First-principles data

Au₃Sb₂ [Ibam]
functional: PET-OMAD-S (machine-learned potential)
volume of the unit cell (20 atoms): 439.9 Å³

In₄NAs₃ [Cm]
functional: PET-OMat-S (machine-learned potential)
volume of the unit cell (16 atoms): 410.7 Å³

In4Al3NAs6 [R3m]
functional: PET-OMat-S (machine-learned potential)
volume of the unit cell (hexagonal axes, 42 atoms): 1046 Å³
volume per atom: 24.90 Å³

ordered NaMg₀.₅Zn₀.₅P [P4̄m2]
functional: HSEsol
volume of the unit cell (6 atoms): 116.9 Å³
volume per atom: 19.49 Å³

ZnCs₂GeSe₄ [P4/nbm]
functional: DFT-HSE06
volume of the unit cell: 513.2 Å³
number of atoms in the cell: 16

Zn₁₅Ca₂Ge₂ [R3̄m]
functional: DFT-r2SCAN
volume of the unit cell (hexagonal axes): 921.7 Å³
number of formula units Z: 3
volume per atom: 16.17 Å³

MgBaSbH [P4/nmm]
functional: DFT-HSE06
volume of the unit cell: 205.2 Å³
number of formula units Z: 2

simple cubic Sn
functional: DFT-PBEsol
volume of the unit cell (1 atom): 27.97 Å³